Calculated properties

At the r²SCAN level, ScZr2Zn6 [P6/mmm, No. 191] shows a density of states within about 0.2 eV of the Fermi level of 0.613 states/eV per atom.

According to PBEsol, Hf2TiSiC4 [P3m1, No. 156] (remark: without LO-TO splitting) has a highest zone-center phonon frequency of 761 cm⁻¹.